crystal	space group	method	number of 6s electrons per bismuth atom in filled states	bismuth 6s band centre (filled states only, valence band top at zero) [eV]	number of 6p electrons per bismuth atom in filled states	bismuth 6p band centre (filled states only, valence band top at zero) [eV]	number of 3d electrons per zinc atom in filled states	zinc 3d band centre (filled states only, valence band top at zero) [eV]
Bi2ZnSnO6	No. 14	r2SCAN meta-GGA	1.8	-8.23	1.3	-3.76	9.9	-4.76